First-principles data

We ran DFT-PBEsol on Au2In2Sb (space group P3m1, #156) and found that its formation energy from the elements is -0.03 eV per atom.

When PdAu6 (space group R-3m, #166) is calculated with DFT-r2SCAN, the V_zz(Pd) is -0.51 ×10²¹ V/m², the Pd quadrupolar asymmetry parameter η_Q is 0.00, the Pd quadrupolar coupling magnitude is 8.17 MHz and the highest pure quadrupole resonance frequency of palladium is 2.45 MHz.

We ran DFT-r2SCAN on Ba3Al4O9 (space group P-1, #2) and found that its energy above the hull (EAH) is 0.0 meV per atom, its E_coh per atom is 6.15 eV per atom and its theoretical density is 4.34 g/cm3.

When molybdenum nitride trichloride (space group P-1, #2) is calculated with r²SCAN+rVV10, the m*_e (∥ layers) is 13 m₀, the m*_DOS (electrons) is 13 m₀, the N_C (300 K) is 1.1e+21 cm^-3, the energy distance from the lowest conduction band to the next is 0.01 eV, the effective mass of a hole (m*_h) is 6.4 m₀ and the hole effective mass parallel to the layers is 7.1 m₀.

When La2Mg2Al15 (space group R-3m) is calculated with DFT-r2SCAN, the volume-normalised absorption cross-section of a small spherical particle in water over 400–700 nm is 8.0 μm²/μm³ and the volume-normalised absorption cross-section of a small spherical particle in water over 700–1350 nm is 2.0 μm²/μm³.

We ran DFT-r2SCAN on the (131) surface plane of Zr2TaC2 (space group C2/c, #15) and found that its surface energy is 2.03 J/m2.

We ran r²SCAN+U on CoNbO4 (space group C2/m) and found that its α_a (300 K) is 0.3 10⁻⁶/K, its α_b (300 K) is 4.2 10⁻⁶/K and its α_c(300 K) is 4.5 10⁻⁶/K.

We ran HSE06 with spin–orbit coupling on holes in HgAsP (space group R3m, #160) and found that its (PF/τ)_max (300 K) is 19 ×10¹⁰ W/(m K² s), its (PF/τ)_max (600 K) is 37 ×10¹⁰ W/(m K² s) and its (PF/τ)_max (900 K) is 67 ×10¹⁰ W/(m K² s).